First-principles data

* BeS3Zn2 (Imm2): r2SCAN+D3(BJ)-ATM cell volume 210.2 Å³, number of atoms in the cell 12
* HfO9Sc2Sr3 (P-3m1): r²SCAN cell volume (Z = 1) 208.8 Å³
* Cl6FeLiTl2 (P-3m1): r2SCAN+U+rVV10 cell volume (10 atoms) 239.0 Å³, volume per atom 23.90 Å³
* SrAg2O2 (I41/amd): GGA-PBEsol cell volume (20 atoms) 326.6 Å³